Computed values

Compound, Space group, Functional, Remark, Total magnetic moment [μB/formula unit]
Na3C26(BH4)2, P3, r2SCAN+rVV10, -, 0.00
RbSbBr6, R-3, r2SCAN+rVV10, -, 0.00
ZnCdSeS, Pmc21, r2SCAN+rVV10, -, 0.00
Ni3O4, C2/m, r2SCAN+U, -, 4.00
Fe2CsAsSe, I4mm, r2SCAN meta-GGA, -, 0.00
Hf4PtC3, P63/mmc, r2SCAN meta-GGA, -, 0.00
MoAlO3, P63/mmc, r2SCAN+U, -, 0.00
Ta2ScS6, P-31m, r2SCAN+rVV10, -, 0.00
Ni2AgRb3F9, C2/m, r2SCAN+U, -, 0.00
Tl6CdSb, Fm-3m, r2SCAN meta-GGA, -, 0.00
GaAuMn, P-6m2, r2SCAN meta-GGA, -, 0.00
Ni5CoFe4Mn2, Pmm2, HSE06 hybrid DFT, another spin order may be lower, 24.14
IrAsSe, Pca21, r2SCAN+rVV10, -, 0.00
Ir2ThB2C, I4/mmm, r2SCAN meta-GGA, -, 0.00
ReBrCl3, Immm, r2SCAN+rVV10, -, 0.00
LaTlBr4, R-3m, r2SCAN meta-GGA, -, 0.00